{"compound": "barium manganese fluoride (BaMnF4)", "space_group": "Cmc2_1", "method": "rev-vdW-DF2", "remark": "in its own antiferromagnetic order", "net moment [μB/formula unit]": 0.00}
{"compound": "Ba2O6PbU", "space_group": "P2_1/c", "method": "r2SCAN", "total magnetic moment [μB/formula unit]": 0.00}
{"compound": "AgS2Sc", "space_group": "R3m", "method": "HSE06+D3", "net magnetic moment [μB/formula unit]": 0.00}
{"compound": "BF6H2P", "space_group": "P1", "method": "r2SCAN+rVV10", "total magnetic moment per formula unit [μB]": 0.00}